Simulation summary

formula	space group	method	remark	result
Zn3ZrSc5	P6_3/mcm, No. 193	r2SCAN	-	calculated bandgap 0.0 eV
C12H14Cl6N2Pu	P-1, No. 2	r2SCAN+rVV10	-	calculated Eg^dir 1.26 eV; calculated Eg (with SOC) 1.13 eV
HfCs2Br4Cl2	C2/m, No. 12	r2SCAN+rVV10	-	electron m* (∥ b) 0.89 m_0; me* (21° from [101]) 7.8 m_0; me* (18° from [10−1]) 26 m_0
AuMn3N	Pm-3m, No. 221	r2SCAN	without LO-TO splitting	maximum zone-center phonon frequency (no LO-TO splitting) 600 cm⁻¹